First-principles data

r2SCAN+U predicts that Sr3MnTa2O9 [P-3m1] has an electron effective mass of 0.97 m_e.

r2SCAN+SOC predicts that AgGaSnS4 [I-4] has an electron effective mass of 0.25 m_e.

MGGAC predicts that CaAl2SnO6 [R3] has an electron effective mass of 0.42 m_e.

r2SCAN+rVV10 predicts that C20H19Br [Pc] has an electron effective mass of 3.30 m_e.

rev-vdW-DF2 predicts that C8H6N2O2Se4 [P-1] (-0.8% biaxial strain in the (100) plane) (remark: doubtful) has an electron effective mass of 0.63 m_e.

v2-sregTM gives Pb4SSeTe2 [R-3m] an electron effective mass of 0.15 m_e.

r2SCAN gives SrCaYBiO6 [P-1] an electron effective mass of 0.73 m_e.

r2SCAN+rVV10 predicts that C15H12N4 [P-1] has an electron effective mass of 4.20 m_e.

MS2 predicts that YScInN3 [Imm2] has an electron effective mass of 0.41 m_e.

r2SCAN gives CsKPH [P3m1] an electron effective mass of 0.37 m_e.

r2SCAN+D3(BJ) predicts that In3AlP3As [Cm] ((010) biaxial strain, ε∥ = +2.4%, ε⊥ = 0) has an electron effective mass of 0.08 m_e.

r2SCAN gives Na3Mg(CO3)2Cl [Fd-3] an electron effective mass of 0.60 m_e.